First-principles data

Measurements on ZnSe (F-43m) find a linear thermal expansion coefficient of 7.6 10⁻⁶/K (zincblende), a Grüneisen parameter of 0 (zincblende, low-temperature limit, from thermal expansion), a heat capacity of 49 J/(mol K) (polycrystal, CVD) and a standard entropy of 71.1 J/(mol K) (cubic, 298 K).
Task: estimate the PET-OMAD-S (machine-learned potential) result for cubic ZnSe.
Answer: average linear CTE at 300 K 6.982 ×10⁻⁶ K⁻¹, macroscopic Grüneisen parameter at 300 K 0.746, constant-pressure heat capacity at 300 K 47.54 J/(mol K) and S(298.15 K) 72.66 J/(mol K)

Task: estimate the a learned potential, harmonic, on a structure that the potential relaxed and DFT didn't result for HfZr2 [C2/m].
Answer: MLIP ratio of the top to the bottom of the first phonon gap (1 if gapless) 1, ZPE (MLIP) 24.2 meV per atom and vibrational entropy at 298 K from a machine-learning potential 115.5 J/(mol K)

Q: What does PBEsol, harmonic, at constant volume give for CaAlSi [I4_1md] (element: Al)?
A: The PBEsol harmonic phonon heat capacity C_V at 298 K is 67.2 J/(mol K).

Task: estimate the PBEsol result for Zr3ScRu4 [Im-3m].
Answer: average linear CTE at 300 K 6.743 ×10⁻⁶ K⁻¹, macroscopic Grüneisen parameter at 300 K 1.637, constant-pressure heat capacity at 300 K 190.72 J/(mol K) and S(298.15 K) 247.44 J/(mol K)

Task: estimate the PBEsol, harmonic result for Li7P5 [I-42m].
Answer: edge ratio ν_high/ν_low of the lowest-frequency vibrational band gap calculated with PBEsol (1 if no gap opens) 1, ZPE (PBEsol) 56.0 meV per atom and vibrational contribution to the entropy at T = 298 K from DFT-PBEsol 242 J/(mol K)

Q: What does a learned potential, quasi-harmonic to first order, at constant pressure, on a structure that the potential relaxed and DFT didn't give for BaCo6Ni6B6 [R-3m]?
A: The heat capacity at constant pressure at 300 K by a learned potential is 393 J/(mol K).

Q: What does a learned potential, quasi-harmonic to first order, at constant pressure, on a structure that the potential relaxed and DFT didn't give for LuFeB2 [Pnma]?
A: The heat capacity at constant pressure at 300 K by a learned potential is 75.6 J/(mol K).

Task: estimate the PBEsol result for In4As3Sb [P3m1].
Answer: lowest zone-centre optic mode frequency (negative when imaginary) 27.45 cm-1, average linear CTE at 300 K 4.496 ×10⁻⁶ K⁻¹, α_⊥c(300 K) 4.378 ×10⁻⁶ K⁻¹, c-axis coefficient of thermal expansion (CTE) at 300 K 4.730 ×10⁻⁶ K⁻¹, macroscopic Grüneisen parameter at 300 K 0.516 and constant-pressure heat capacity at 300 K 191.68 J/(mol K)

Task: estimate the PBEsol, harmonic result for RbNa2ScF6 [R3c].
Answer: edge ratio ν_high/ν_low of the lowest-frequency vibrational band gap calculated with PBEsol (1 if no gap opens) 1.08, ZPE (PBEsol) 40.3 meV per atom, vibrational contribution to the entropy at T = 298 K from DFT-PBEsol 307 J/(mol K) and PBEsol harmonic phonon heat capacity C_V at 298 K 222 J/(mol K)

Task: estimate the a learned potential, harmonic, on a structure that the potential relaxed and DFT didn't result for B33 HfPt [Cmcm].
Answer: MLIP ratio of the top to the bottom of the first phonon gap (1 if gapless) 1, ZPE (MLIP) 21.4 meV per atom and vibrational entropy at 298 K from a machine-learning potential 83.0 J/(mol K)

Q: What does PBEsol give for K4BeP2 [R-3m]?
A: The S(298.15 K) is 262.57 J/(mol K).

Experimentally, ZrC (Fm-3m) at ambient pressure has a heat capacity of 37.9 J/(mol K) (298 K) and a standard entropy of 7.96 cal/(mol K) (single crystal, 298.15 K).
Task: estimate the PET-OMAD-S (machine-learned potential) result for rock-salt ZrC [Fm-3m] (at 6 GPa) (remark: doubtful: the result may have an error that comes from the set-up or the analysis).
Answer: constant-pressure heat capacity at 300 K 37.64 J/(mol K) and S(298.15 K) 33.28 J/(mol K)